- BaPtTe [#194]: r2SCAN+rVV10 calculated band gap 0.00 eV
- La2RhIrIn4 [#38]: r²SCAN mean interband ε2 from 800 to 2500 nm 25
- ordered In0.25Ga0.75Te0.25Se0.75 [#1]: r2SCAN+D3(BJ) calculated widest gap near the Fermi level 0.480 eV, calculated gap between filled and empty levels 0.480 eV
- Pb2O3 [R-3], (01-18) surface, ending in Pb over half a plane of O, half a plane of O, Pb, half a plane of O, Pb, half a plane of O, Pb, 2 O and Pb: r²SCAN surface energy 0.32 J/m2